Calculated properties

r²SCAN predicts that ScNiCuIn (F-43m) has an intensity reflection coefficient at 450 nm of 35 %, an intensity reflection coefficient at 550 nm of 46 %, an intensity reflection coefficient at 633 nm of 61 % and an intensity reflection coefficient at 650 nm of 61 %.